Calculated properties

| Compound | Symmetry | Case | Functional | Result | lab value |
|---|---|---|---|---|---|
| magnesium copper tin telluride MgCu2SnTe4 | I-42m, #121 | Bi substitutional on Sn (BiSn), 1 in 4 | HSE06 | calculated widest DOS gap near the Fermi level EF 0.401 eV; calculated energy of the lowest unoccupied state relative to the highest occupied state 0.000 eV | - |
| magnesium cadmium zinc oxide MgCd3Zn2O6 | Pm, #6 | neutral Zn-on-Cd antisite defect (ZnCd) (site 2 of 3), 24-atom cell | PBEsol | calculated widest DOS gap near the Fermi level EF 0.253 eV; calculated energy of the lowest unoccupied state relative to the highest occupied state 0.253 eV | - |
| yttrium vanadium oxide YVO4 | I41/amd, #141 | Pt substitutional on vanadium (Pt_{V}), 16.7% Pt | HSE06 | calculated widest DOS gap near the Fermi level EF 2.018 eV; calculated energy of the lowest unoccupied state relative to the highest occupied state 2.018 eV; total magnetic moment per cell 1 μ_B; maximum local spin moment 0.451 μ_B | undoped YVO4 (I41/amd): band gap = 3.7 eV (phosphor host, Eu activated) |
| Fr2CdTe2 | Ibam | - | r2SCAN50 | calculated widest DOS gap near the Fermi level EF 4.482 eV; calculated energy of the lowest unoccupied state relative to the highest occupied state 4.482 eV | - |